formula; space group; functional; compressive thermal stress along a per unit temperature rise in a fixed cell at 300 K [MPa/K]; thermal pressure slope ∂P_th/∂T along b at 300 K [MPa/K]; compressive thermal stress along c per unit temperature rise in a fixed cell at 300 K [MPa/K]
tetragonal BaO2; I4/mmm, tetragonal; r2SCAN; 6.6; 6.6; 3.3
VGe2; P6_222, hexagonal; r2SCAN; 5.0; 5.0; 5.0
Al4Zr2C5; R-3m, rhombohedral; r2SCAN; 3.1; 3.1; 4.0
BeSnP2; I-42d; r2SCAN; 1.2; 1.2; 1.3
brownmillerite Al2Ca2O5; -; r2SCAN; 5.8; 3.5; 4.0
Ta4Ba5O15; P-3m1, trigonal; r2SCAN; 4.2; 4.2; 3.7